{"compound": "YAg2Zn2", "space_group": "I4/mmm", "system": "+2.4% biaxial strain in the (110) plane", "method": "r²SCAN", "calculated bandgap energy [eV]": 0.00}
{"compound": "beta-Zn2P2O7", "space_group": "C2/m, #12", "method": "HSE06", "calculated bandgap energy [eV]": 5.88}
{"compound": "Nd2NI3", "space_group": "P-1", "method": "HSE06", "remark": "4f levels left out", "calculated bandgap energy [eV]": 3.43}
{"compound": "GaScCa2Se5", "space_group": "Cmc2_1, #36", "method": "r²SCAN", "calculated bandgap energy [eV]": 1.71}
{"compound": "Ni2BaAs4", "space_group": "Immm, #71", "method": "r²SCAN", "calculated bandgap energy [eV]": 0.00}
{"compound": "Zn2Cu4SiGeS8", "space_group": "Pm, #6", "method": "HSE06", "calculated bandgap energy [eV]": 2.13}
{"compound": "Nb2CS2", "space_group": "P3m1", "method": "HSE06+D3", "calculated bandgap energy [eV]": 0.00, "experiment": "Nb2CS2 (MXene): band gap = 0 eV (a metal, no gap)"}
{"compound": "Cr4Mn5O12", "space_group": "P-1, #2", "method": "HSE06", "calculated bandgap energy [eV]": 2.35}